Computed values

Ni7Ir (110) in Fm-3m, terminated by a half-occupied layer of Ni, with Ni3Ir beneath | r2SCAN meta-GGA | outer atoms move out from slab middle (Ni) -0.18 Å
Cu3Au-type MnZn3 (111), MnZn3-terminated, with MnZn3 beneath | r2SCAN meta-GGA | outer atoms move out from slab middle (Mn) 0.02 Å | outer atoms move out from slab middle (Zn) 0.13 Å
U2O2Cl5 in Cmmm, (110) surface, ending in Cl over UO | r2SCAN meta-GGA | outer atoms move out from slab middle (Cl) 0.25 Å
WAl5 in P6322, (11-20) surface, ending in 3 Al over W2Al4 | r2SCAN meta-GGA | outer atoms move out from slab middle (Al) -0.01 Å